Simulation summary

NiNb6As2 (space group P-62m, #189) by r2SCAN → distance to the convex hull 64 meV atom⁻¹, cohesive energy (E_coh) 5.87 eV/atom, DOS(E_F) 0.81 per eV per atom, band-structure Sommerfeld coefficient γ_band 17.19 mJ/(mol K²), calculated density 8.51 g cm⁻³
Pt5Rh2Ni (space group Fmmm, #69) by r2SCAN → distance to the convex hull 16 meV atom⁻¹, cohesive energy (E_coh) 5.54 eV/atom, DOS(E_F) 1.05 per eV per atom, band-structure Sommerfeld coefficient γ_band 19.68 mJ/(mol K²), calculated density 17.71 g cm⁻³, formation enthalpy with spin-orbit coupling -0.046 eV/atom